r2SCAN meta-GGA run on BaSrTi2O6 (I4mm) finished: minimum anti-site pair energy = -0.14 eV
r²SCAN+rVV10 run on Cu2AgAsTe4 (I-4), elements: metals finished: minimum anti-site pair energy = -0.19 eV